DFT results

Formula  Space group  Theory  Result
NiRhF$_6$  P312, no. 149  r2SCAN+U  basal-plane hole effective mass 9.7 m0; hole effective mass along the c axis 4.8 m0
PrYCu$_2$O$_4$  P$\bar{3}$m1, no. 164  DFT (r2SCAN)  basal-plane hole effective mass 4.0 m0; hole effective mass along the c axis 3.1 m0
KNaCmTaO$_5$  P4/nmm, no. 129  DFT (r2SCAN)  basal-plane hole effective mass 2.0 m0
C$_{11}$H$_9$N$_3$O  P$\bar{1}$, no. 2  r2SCAN+rVV10  hole effective mass along a direction 12° from [1$\bar{1}$$\bar{1}$] 5.2 m0; effective mass of holes at 25° to the a-axis 16 m0; hole mass m$_h$ at 22° off the b-axis 18 m0
Rb$_2$NaInI$_4$  P2/m, no. 10  r2SCAN+rVV10  hole eff. mass (8° from ab-plane normal) 0.95 m0; hole effective mass along the b axis 3.0 m0; effective mass of holes at 8° to the a-axis 5.0 m0
NH$_4$ZrF$_5$·H$_2$O  P2$_1$/c, no. 14  r2SCAN+rVV10  hole effective mass along a direction 22° from [101] 22 m0; hole effective mass along the b axis 38 m0
RbLi2TaSe4  Ama2, #40  r2SCAN+rVV10  hole effective mass along the b axis 1.1 m0; effective hole mass parallel to a 1.1 m0; hole effective mass along the c axis 1.7 m0
C$_2$H$_4$LiO$_5$P  P2$_1$/c, no. 14  r2SCAN+rVV10  hole effective mass at 2° from the normal to the bc plane 8.0 m0; hole effective mass at 2° from the c axis 23 m0; hole effective mass along the b axis 44 m0
LaIn3Se6  P21/m  r2SCAN+rVV10  hole effective mass at 2° from the c axis 0.70 m0; hole effective mass along the b axis 0.98 m0; hole effective mass at 2° from the normal to the bc plane 5.7 m0
Y$_2$O$_2$Te  P6$_3$/mmc, no. 194  DFT (r2SCAN)  basal-plane hole effective mass 0.44 m0; hole effective mass along the c axis 2.8 m0
Zn3WN4  I-42m  DFT (r2SCAN)  basal-plane hole effective mass 1.2 m0; hole effective mass along the c axis 2.4 m0
C$_9$H$_{14}$O$_3$  P$\bar{1}$, no. 2  r2SCAN+rVV10  hole effective mass along a direction 5° from [1$\bar{1}$0] 9.6 m0; hole effective mass along a direction 4° from [110] 26 m0
Na$_2$Ti(OH)$_6$  R$\bar{3}$, no. 148  r2SCAN+rVV10  basal-plane hole effective mass 10 m0; hole effective mass along the c axis 8.4 m0
Mn(VO)$_2$(PO$_4$)$_2$  P2$_1$/c, no. 14  r2SCAN+U  effective mass of holes at 24° to the a-axis 12 m0; hole effective mass along the b axis 33 m0
α-LiGaO$_2$  R$\bar{3}$m, no. 166  DFT (r2SCAN)  basal-plane hole effective mass 1.7 m0; hole effective mass along the c axis 1.3 m0
SrYF$_5$  P4/mmm, no. 123  DFT (r2SCAN)  basal-plane hole effective mass 18 m0; hole effective mass along the c axis 4.2 m0
NaHS4  P-1  r2SCAN+rVV10  effective hole mass at 13 degrees from the direction perpendicular to the a–c plane 0.83 m0; hole effective mass along a direction 14° from [101] 2.7 m0; hole effective mass along a direction 17° from [10$\bar{1}$] 5.4 m0
Ca$_3$CePu$_2$N$_6$  C2/m, no. 12  DFT (r2SCAN)  hole effective mass along a direction 19° from [101] 0.68 m0; hole effective mass along the b axis 1.7 m0; hole effective mass along a direction 23° from [10$\bar{1}$] 6.1 m0
anhydrite (CaSO$_4$)  -  DFT (r2SCAN)  effective hole mass parallel to a 2.0 m0; hole effective mass along the b axis 4.4 m0; hole effective mass along the c axis 13 m0
Na3RuH7  P42/mnm  DFT (r2SCAN)  basal-plane hole effective mass 26 m0; hole effective mass along the c axis 48 m0
CaScGa  Pnma, no. 62  DFT (r2SCAN)  effective hole mass parallel to a 0.98 m0; hole effective mass along the b axis 1.0 m0; hole effective mass along the c axis 1.7 m0
MnP$_3$O$_9$  P$\bar{1}$, no. 2  r2SCAN+U  effective mass of holes at 6° to the a-axis 15 m0; effective hole mass at 6 degrees from the direction perpendicular to the a–c plane 30 m0
Ca$_5$MgBr$_{12}$  C2/m, no. 12  r2SCAN+rVV10  hole effective mass perpendicular to the ab plane 0.58 m0; effective hole mass parallel to a 2.8 m0; hole effective mass along the b axis 2.8 m0
MnFeO3  Ibca  r2SCAN+U  hole effective mass along the c axis 1.5 m0